First-principles data

Formula & Symmetry & Functional & Remark & Magnetic moment per formula unit [μB] \\
\hline
orthorhombic Sc4 Tb1 & Fmmm, orthorhombic & PBEsol & - & 0.00 \\
monoclinic Fe2 Pt5 & C2/c, monoclinic & r2SCAN & - & 8.50 \\
chalcopyrite MgSnAs$_{2}$ & - & r²SCANh & - & 0.00 \\
rhombohedral Co1 Ge1 O6 Rh2 & R3, rhombohedral & r²SCAN+U & - & 3.0 \\
tetragonal Ba2 Cu1 Ir1 O6 & I4/m, tetragonal & HSE06 & doubtful; other calculations of this phase find no net moment & 2.00 \\
orthorhombic Eu1 Li1 Sb1 & Pnma, orthorhombic & r2SCAN & - & 7.00 \\
tetragonal Ba1 Eu4 Y4 & I4/mmm, tetragonal & HSE06 & another spin order may be lower & 32.81 \\
cubic Co1 V1 & Pm-3m, cubic & HSE06 & - & 2.00 \\
trigonal Al2 N1 Ti4 & P-3m1, trigonal & SCAN & the magnetic order is undecided & 0.32 \\
cubic Ni1 Si1 V1 & F-43m, cubic & r2SCAN & another spin order may be lower & 0.99 \\
melilite-type Ba$_{2}$ZnGe$_{2}$OS$_{6}$ & - & r2SCAN & - & 0.00 \\
cubic In1 N1 Pd2 Zr3 & Fd-3m, cubic & PBEsol & - & 0.00 \\
rhombohedral Cd1 Ga4 S1 Sb4 & R3m, rhombohedral & HSE06+D3 & - & 0.00 \\
tetragonal Mn1 Pt6 U1 & P4/mmm, tetragonal & r2SCAN & - & 5.82 \\
tetragonal Be1 Co2 Fe3 & P4/mmm, tetragonal & r2SCAN & - & 12.05 \\
WReS3Te & P3m1 & vdW-DF-cx & - & 0.00 \\
rhombohedral F8 S1 Si1 & R3m, rhombohedral & rev-vdW-DF2 & - & 0.00 \\
cubic cupric selenide (CuSe) & F-43m, cubic & r2SCAN & - & 0.00 \\
orthorhombic Co1 Fe1 Si1 & Pnma, orthorhombic & r2SCAN & - & 3.4 \\
cubic Ca1 H1 N1 Sr1 & F-43m, cubic & PBE & - & 0.00 \\
orthorhombic Br2 Cl1 K1 Mg1 & Cmcm, orthorhombic & r²SCAN+rVV10 & - & 0.00 \\
tetragonal triuranium silicide (U$_{3}$Si) & I4/mcm, tetragonal & PBE & - & 0.00 \\
cubic Be2 Tc1 & Fd-3m, cubic & r2SCAN & - & 0.00 \\
trigonal Cr1 F6 Ge1 In1 & P3, trigonal & DD-r²SCANH & another spin order may be lower & 3.00 \\